BaTeO3 (P21/m) by HSE06+D3 -> cell volume 179.1 Å³, number of formula units Z 2
La4Ni3PtO10 (P-1) by PET-OMat-S (machine-learned potential) -> conventional cell volume (Z = 1) 243.1 Å³